Computed values

At the the learned potential PET-MAD level, LiBaCl₃ [Cmcm] shows a MLIP-only relaxed energy of the most stable alternative structure found minus that of the crystal of -6 meV atom⁻¹.